DFT results

V2TaN3 in No. 12 by r²SCAN -> net moment 0.00 μB/formula unit